{"formula": "Ir₄CuNi₃", "sg": "#42", "xc": "BEEF-vdW", "calculated band gap [eV]": 0.00}
{"formula": "Au2NiAg3In2", "sg": "C222", "xc": "PBEsol+DMFT", "calculated band gap [eV]": 0.00}
{"formula": "CaFe₂F₁₀", "sg": "#7", "xc": "HSE06", "calculated band gap [eV]": 2.91}
{"formula": "CsGeH₃", "sg": "#160", "xc": "DD-r2SCANH with spin-orbit coupling", "calculated band gap [eV]": 3.36}
{"formula": "InGaOSe2", "sg": "Cc", "xc": "PBEsol", "calculated band gap [eV]": 1.38}
{"formula": "LaCoAs₂", "sg": "#129", "xc": "HSE06", "calculated band gap [eV]": 0.00}
{"formula": "Cs₂PbZn₂Se₄", "sg": "#12", "xc": "HSE06", "calculated band gap [eV]": 2.06}
{"formula": "BaZrAs₂O₈", "sg": "#12", "case": "on the lattice of BaTiAs2O8", "xc": "HSE06", "calculated band gap [eV]": 5.92}